DFT results

[PET-MAD-S 1.6 (machine-learned potential)] Cu2O (cuprous oxide) (No. 224): frequency of the lowest Γ-point optical mode (negative values denote imaginary frequencies) = 64.66 cm⁻¹
[r2SCAN with spin–orbit coupling] Zn3Pd4Ni (No. 123): magnetization due to electron spin = 0.08 T